Computed values

DFT-LDA predicts that Cd2Zn3S4Se [Imm2] has a volume of the unit cell of 425.9 Å³ and a number of formula units Z of 2.
r2SCAN+rVV10 gives Ba2CeS4 [Pbam] a unit cell volume of 414.1 Å³ and a number of atoms in the cell of 14.
PET-OMat-S (machine-learned potential) gives GaIn₄PAs₄ [Imm2] a unit cell volume of 555.4 Å³ and a number of formula units Z of 2.
DFT (PBE) gives trigonal Te [P3121] a unit-cell volume (3 atoms) of 104.4 Å³ and a volume per atom of 34.79 Å³.
HISS gives GaIn₃N₄ [R-3m] a cell volume V (hexagonal axes) of 274.3 Å³ and a number of atoms in the cell of 24.
r2SCAN meta-GGA predicts that Pb₃Ga₃Yb₂ [Pmmm] has a volume of the conventional unit cell of 190.9 Å³, a number of atoms in the cell of 8 and a volume per atom of 23.86 Å³.
r2SCAN+rVV10 predicts that GaHg₂CuSe₄ [I-4] has a cell volume (16 atoms) of 399.4 Å³ and a volume per atom of 24.96 Å³.
r2SCAN meta-GGA gives NbNi [P2₁/m] a unit-cell volume (4 atoms) of 56.38 Å³ and a volume per atom of 14.10 Å³.
r2SCAN+rVV10 gives NaCsGe₂Br₆ [C2/c] a unit cell volume of 1376 Å³, a number of formula units Z of 4 and a volume per atom of 34.40 Å³.
r2SCAN+rVV10 predicts that SnCdS₂ [R3m] has a volume of the conventional unit cell (hexagonal axes) of 325.0 Å³ and a number of atoms in the cell of 12.
r2SCAN meta-GGA predicts that Mg₃AsP [P-3m1] has a volume of the unit cell of 203.0 Å³ and a number of formula units Z of 2.
DFT (PBEsol) predicts that VTiC [I-42d] has a cell volume V (24 atoms) of 282.5 Å³.